Simulation summary

We ran r2SCAN+rVV10 on TaMoSb (P4/nmm) and found that its Im ε_inter at ħω = 0.5 eV is 45, its Im ε_inter at ħω = 0.75 eV is 41, its Im ε_inter at ħω = 1 eV is 42, its Im ε_inter at ħω = 1.25 eV is 30, its Im ε_inter at ħω = 1.5 eV is 28 and its Im ε_inter at ħω = 2 eV is 31.